Compound, Space group, Functional, net magnetization [Bohr magnetons per atom]
Ba2NpS4, Pbam, r2SCAN+rVV10, 0.43
FeCoNi2, I4/mmm, r²SCAN, 1.49
tetragonal calcium nickel rhodium silicide Ca2NiRhSi2, P-4m2, r²SCAN, 0.12
Zr5Si4, Pnma, r²SCAN, 0.00